Crystal, Space group, System, Theory, Remark, Result
"F-43m BAs(111)B/F-43m BeS(111)A stack, coincidence cell 4", -, -, r²SCAN+rVV10 with HSE06 band edges, not checked against measurements, valence band offset (BAs relative to BeS) 2.02 eV
Ba2Pt6ZnGe, C2/m, -, r2SCAN meta-GGA, -, formation energy from the elements -0.71 eV per atom
Sm2(CN2)3, C2/m, -, r2SCAN meta-GGA, -, electron effective mass m_n* (density of states) 2.4 m_0; effective density of states in the conduction band at 300 K 9.1e+19 per cm³; energy separation to the next conduction band 1.13 eV; effective mass (holes) 2.0 m_0; valence-band density-of-states effective mass 3.7 m_0; effective density of states at the valence band edge at 300 K 1.8e+20 per cm³
cubic BaZrO3, Pm-3m, "point defect V_{O}, in the growth that favours it most", r²SCAN with HSE06 band edges, further charges may be stable, formation energy in the +2 charge state with the Fermi level at the valence band maximum -6.58 eV; formation energy in the +1 charge state with the Fermi level at the valence band maximum -3.21 eV; formation energy in the 0 charge state with the Fermi level at the valence band maximum 1.06 eV
Ba2HfTiO6, P4mm, point defect Al_{Hf}, HSE06 hybrid DFT, -, charge-state transition level (1+/1−) referenced to the VBM 0.68 eV; charge-state transition level (1+/1−) under the CBM 3.38 eV
C2Br6Se, P21/m, at 3 GPa, evGW0@r²SCAN, -, calculated band gap 2.06 eV
Li8Nb2O9, P-1, -, r2SCAN meta-GGA, -, mass density 3.56 g cm⁻³; formation energy ΔE_cp relative to the most competing phases -13 meV atom⁻¹; crystal binding energy relative to isolated atoms 5.23 eV per atom
Hg3Be2Se5, R3m, -, optPBE-vdW, -, formation energy from the elements -0.28 eV per atom
cubic antiperovskite Sr3GeO, Pm-3m, -, r²SCAN+rVV10, -, modulus of rigidity (G) 43.1 GPa; Young's modulus of elasticity 102 GPa; Poisson's ratio 0.18; mass density 4.61 g cm⁻³; bulk modulus of elasticity 53.2 GPa; universal anisotropy index (5G_V/G_R + K_V/K_R − 6) 0.03
MgZr2Nb, C2/m, -, r2SCAN meta-GGA, -, interband imaginary permittivity ε″ at 0.5 eV 93; interband imaginary permittivity ε″ at 0.75 eV 72; interband imaginary permittivity ε″ at 1 eV 49; interband imaginary permittivity ε″ at 1.25 eV 34; interband imaginary permittivity ε″ at 1.5 eV 29; interband imaginary permittivity ε″ at 2 eV 25
MoCo2Ru, P4/mmm, -, r2SCAN meta-GGA, "metallic, and in good metals electrons carry most of the heat", "B/G ratio 1.67; longitudinal acoustic velocity 6.16 km/s; transverse sound velocity 3.56 km/s; average speed of sound 3.95 km/s; θ_Debye 506 K; κ_L,min 1.4 W/(m·K)"
K2TlVTe4, I-42m, -, r²SCAN+rVV10, -, energy above hull (E_hull) 47 meV atom⁻¹; crystal binding energy relative to isolated atoms 3.10 eV per atom; mass density 4.96 g cm⁻³; E_form (SOC) -0.694 eV per atom
Pm-3m ScRh3(111) on P4/mmm FePt(101), -, -, r²SCAN+rVV10, -, work of interfacial separation 4.35 J/m2; minimum distance across the interface d_min 2.58 Å; ΔΦ (ScRh3 relative to FePt) -0.437 eV
CoMo2Sb2O10, C2/c, -, r²SCAN+U, -, modulus of rigidity (G) 26.8 GPa; Young's modulus of elasticity 67.4 GPa; Poisson's ratio 0.26; mass density 5.40 g cm⁻³; bulk modulus of elasticity 44.8 GPa; universal anisotropy index (5G_V/G_R + K_V/K_R − 6) 2.0
BaAu2SbAs, P2_1/m, -, r²SCAN+rVV10, -, Re ε_r at 633 nm wavelength 3.9; ε_2 at 633 nm 11
Ca10(PO4)6S, P-3, -, r2SCAN meta-GGA, -, modulus of rigidity (G) 46.6 GPa; Young's modulus of elasticity 119 GPa; Poisson's ratio 0.28; mass density 3.15 g cm⁻³; bulk modulus of elasticity 88.4 GPa; universal anisotropy index (5G_V/G_R + K_V/K_R − 6) 0.07